DFT-r2SCAN gives intermetallic ScHfCo₂ [Fm3̄m, No. 225] a Fermi-level density of states of 0.36 per eV per atom.

DFT-r2SCAN predicts that potassium copper magnesium selenide (K₂Cu₂MgSe₄) [C2/m, No. 12] has a Fermi-level density of states of 0.65 per eV per atom.

DFT-r2SCAN predicts that platinum aluminum germanide (Pt₅Al₂Ge) [Pbam, No. 55] has a Fermi-level density of states of 0.40 per eV per atom.

DFT-r2SCAN predicts that titanium cobalt carbide (TiCoC) [P6̄2m, No. 189] has a Fermi-level density of states of 0.30 per eV per atom.

DFT-r2SCAN predicts that intermetallic Mg₆PdBi₂ [P6̄2m, No. 189] has a Fermi-level density of states of 0.44 per eV per atom.

r2SCAN+rVV10 predicts that Zr₅As₂Te₄ [R3̄m, No. 166] has a Fermi-level density of states of 0.28 per eV per atom.

DFT-r2SCAN gives intermetallic La₆GaAl₂ [Immm, No. 71] a Fermi-level density of states of 1.14 per eV per atom.

DFT-r2SCAN gives intermetallic CaNiAl₄ [Pmma, No. 51] a Fermi-level density of states of 0.22 per eV per atom.

DFT-r2SCAN gives intermetallic NiRhCu₄ [P4/mmm, No. 123] a Fermi-level density of states of 0.63 per eV per atom.

r2SCAN+rVV10 gives Ag2TaSe4 [P-42m] a Fermi-level density of states of 0.79 per eV per atom.

DFT-r2SCAN predicts that lutetium tantalum oxide (Lu₂Ta₂O₇) [Fd3̄m, No. 227] has a Fermi-level density of states of 0.090 per eV per atom.

r2SCAN+rVV10 gives La4AsTe3 [Cmmm] a Fermi-level density of states of 0.51 per eV per atom.